Formula & Symmetry & Method & Remark & Result \\
\hline
ZnTe & P6422 & Stillinger-Weber (force field) & doubtful: it relaxed to a cell whose proportions differ from the given one's by over 8% & unit cell volume (Z = 3) 160.8 Å³; volume per atom 26.80 Å³ \\
InPdSi & I4mm & PW91 & - & unit cell volume (Z = 2) 112.0 Å³ \\
CuFeZr$_{3}$ & C2/m & EAM (force field) & doubtful: it relaxed to a cell whose proportions differ from the given one's by over 8% & unit cell volume (Z = 4) 353.7 Å³ \\
Au$_{2}$In$_{3}$Li$_{3}$ & R3m & r2SCAN+rVV10 & - & unit cell volume (hexagonal axes, Z = 3) 425.0 Å³; volume per atom 17.71 Å³ \\